Simulation summary

r2SCAN run on VV⁰ in 3C-SiC with side C+C at (+2, +2, +2)% strain finished: zero-phonon line = 1.196 eV, total Huang–Rhys factor S = 2.71, z component of the Stark dipole = -3.60 D